Task: estimate the r2SCAN result for Cu4Si3 [P-3m1].
Answer: mass density 5.70 g/cc, E$_{compound}$ − E$_{competing}$ phases 120 meV/atom, cohesive energy per atom 4.16 eV/atom and total density of states (TDOS) at E$_{F}$ 0.22 per eV per atom